DFT results

Task: estimate the r2SCAN meta-GGA result for Sb_i migration in rhombohedral lithium metatantalate (q=+3).
Answer: migration energy for two-dimensional diffusion in the (0 0 1) plane 4.33 eV and three-dimensional diffusion barrier (upper limit) 4.51 eV

Q: What does RPA+ on HSE06's orbitals give for Co_i migration in polar orthorhombic hafnium(IV) oxide (q=0, unpaired electrons: 1) (remark: this method missed its lab check)?
A: The E_mig for diffusion along [0 0 1] is 1.50 eV.